First-principles data

[HSE06] CeNiAlSn3 [Cmcm]: cell volume (Z = 4) = 517.8 Å³
[PET-OMAD-S (machine-learned potential)] WZnMgCaO6 [R3]: cell volume (hexagonal axes) = 345.0 Å³, number of formula units Z = 3
[r2SCAN+rVV10] ordered K2AgAs0.5P0.5 [Amm2]: cell volume = 451.2 Å³, number of atoms in the cell = 16
[PET-MAD-S 1.6 (machine-learned potential)] Pb6SSeTe4 [Cm]: cell volume = 789.2 Å³, number of formula units Z = 2
[BLYP] cubic FeLaO3 [Pm-3m]: cell volume (5 atoms) = 61.08 Å³
[r²SCAN] Ni2AuCoSi4 [Pm]: cell volume (Z = 1) = 103.6 Å³, volume per atom = 12.94 Å³
[r²SCAN] Cd2Pd2Ba3 [Immm]: cell volume (Z = 2) = 455.1 Å³
[r²SCAN] Tc8Ba7O24 [Pm-3m]: cell volume (39 atoms) = 512.1 Å³
[PBEsol] CuNi2Zr3 [P4/mmm]: cell volume (Z = 1) = 96.93 Å³
[PBEsol] IrCs4SO3 [Cm]: cell volume (Z = 2) = 502.6 Å³
[SCAN] SnTi6Te2 [P-62m]: cell volume = 168.4 Å³, number of formula units Z = 1
[PET-OMat-S (machine-learned potential)] Ni3RhCu2Al2 [Fmm2]: cell volume = 389.7 Å³, number of formula units Z = 4, volume per atom = 12.18 Å³
[PET-OMat-S (machine-learned potential)] CdGa2 [I41/amd]: cell volume (12 atoms) = 256.0 Å³
[EAM (force field)] Cu3Zr5 [P4/mmm] (remark: doubtful: it relaxed to a cell whose proportions differ from the given one's by over 8%): cell volume = 143.0 Å³, number of formula units Z = 1
[r²SCAN] VScBa2O6 [Fm-3m]: cell volume = 520.8 Å³, number of atoms in the cell = 40
[BLYP] Sc2CdS4 thiospinel: cell volume = 1326 Å³, number of formula units Z = 8
[PBEsol] ordered Mg0.5Zn0.5Te [P3m1]: cell volume (12 atoms) = 365.9 Å³, volume per atom = 30.49 Å³
[PBE] HfZr2S3 [R32]: cell volume (hexagonal axes, Z = 3) = 317.7 Å³
[r²SCAN] Zn11MgCa [C2/m]: cell volume = 414.7 Å³, number of atoms in the cell = 26
[HSE06] ordered Cd0.5Hg0.5S [Pna21]: cell volume = 411.8 Å³, number of atoms in the cell = 16
[r2SCAN+rVV10] CrV4 [R-3m]: cell volume (hexagonal axes) = 190.6 Å³, number of atoms in the cell = 15
[PBE] ZnGeTe2 [P4/mmm]: cell volume (4 atoms) = 102.0 Å³
[MS-PBEl] B2 RhGa [Pm-3m]: cell volume = 27.07 Å³, number of atoms in the cell = 2
[r²SCAN] FrAgS [Cmcm]: cell volume = 426.7 Å³, number of atoms in the cell = 12